DFT results

| Formula | Space group | Functional | RPBE dissociative adsorption energy of CH₄ (adjacent fragments) [eV] |
|---|---|---|---|
| EuPdCu₄(101̄1) surface | P6̄m2 | RPBE | 0.49 |